First-principles data

HSE06 predicts that InGaAlSb3 (C2221) has a theoretical bandgap energy of 1.01 eV.
HSE06 predicts that ordered Mg$_{0.5}$Cd$_{0.5}$Cl (C2/m) (remark: doubtful: it includes the strain energy of another functional's geometry) has a formation energy per atom of -1.34 eV per atom.